LaZn2GaGe (Imm2) | DFT (PBEsol) | unit cell volume 190.5 Å³ | number of formula units Z 2
Au2GaGe2 (Cmc21) | DFT (PBEsol) | unit-cell volume 408.8 Å³ | number of atoms in the cell 20
paraelectric CsH2PO4 | DFT (PBE) | cell volume (16 atoms) 247.6 Å³
KLiTa2S6 (R3) | DFT (PBEsol) | conventional cell volume (hexagonal axes) 618.2 Å³ | number of formula units Z 3
BaSrMg (F-43m) | AM05 | unit cell volume 606.4 Å³ | number of formula units Z 4 | volume per atom 50.53 Å³
HgIn2Se4 (Fd-3m) | r²SCAN+rVV10 | unit-cell volume (56 atoms) 1486 Å³
CaAlSiO4(OH) (P212121) | r2SCAN meta-GGA | unit cell volume (Z = 4) 341.6 Å³
Hg7Se6Te (R3m) | Stillinger-Weber (force field) | volume of the conventional unit cell (hexagonal axes, 42 atoms) 1213 Å³ | volume per atom 28.89 Å³
MnAlGe (I4mm) | SCAN+rVV10 | volume of the unit cell 75.59 Å³ | number of atoms in the cell 6
Sr2MnVO6 (Fm-3m) | r2SCAN meta-GGA | conventional cell volume 442.0 Å³ | number of formula units Z 4
GeSiC2 (P3m1) | r2SCAN meta-GGA | volume of the conventional unit cell 44.44 Å³ | number of formula units Z 1 | volume per atom 11.11 Å³
Si2GeSn (P3m1) | GFN1-xTB (tight binding) | unit cell volume 100.3 Å³ | number of formula units Z 1
K2BaTa2O7 (I4/mmm) | HSE06 hybrid DFT | unit cell volume 353.7 Å³ | number of formula units Z 2
Bi2Sb2S3Te3 (Pm) | PET-OMat-S+D3(BJ) (machine-learned potential) | volume of the unit cell (10 atoms) 291.0 Å³
MnCo4Ni (P2/m) | r2SCAN meta-GGA | unit cell volume 67.55 Å³ | number of formula units Z 1
Ca12PbO13 (I4/m) | HSE06 hybrid DFT | volume of the conventional unit cell (Z = 2) 735.3 Å³